r²SCAN with spin-orbit coupling predicts that HfFe4P12 [Im-3] has an inversion energy by r2SCAN (negative if inverted) of 0.08 eV.